According to r²SCAN, PdNi3TiZrHfAs4 [Pm] (remark: metallic, and in good metals electrons carry most of the heat) has a ratio of bulk modulus to shear modulus of 2.17, a longitudinal sound velocity vL of 5.24 km/s, a shear-wave speed cs of 2.80 km/s, an average acoustic velocity of 3.13 km/s, a θ_Debye of 369 K and a minimum phonon thermal conductivity of 0.95 W m-1 K-1. At the r²SCAN+rVV10 level, MgSe [R3m] shows a ratio of bulk modulus to shear modulus of 3.00, a longitudinal sound velocity vL of 4.72 km/s, a shear-wave speed cs of 2.27 km/s, an average acoustic velocity of 2.55 km/s, a θ_Debye of 256 K and a minimum phonon thermal conductivity of 0.59 W m-1 K-1.